Simulation summary

Calculations on tetragonal K2CoPdF6 (space group No. 123) with r²SCAN linear response yield a linear-response magnon bandwidth W of 339 meV, a θCW (linear response) of -436 K and a spin-wave speed c from linear-response exchange parameters of 41.4 km/s.